DFT results

Task: estimate the optB88-vdW result for HfZrGe2O8 (I-4).
Answer: unit cell volume 257.0 Å³ and number of atoms in the cell 24

Q: What does DFT (PBEsol) give for Cu2AlBS4 (C2, monoclinic)?
A: The unit cell volume is 255.1 Å³, the number of atoms in the cell is 16 and the volume per atom is 15.95 Å³.

Task: estimate the DFT (PBEsol) result for MoNiSi (F-43m, cubic).
Answer: unit cell volume (Z = 4) 170.0 Å³

Task: estimate the r2SCAN meta-GGA result for La8Zn2Ge (C2/m, monoclinic).
Answer: unit cell volume (Z = 2) 680.0 Å³ and volume per atom 30.91 Å³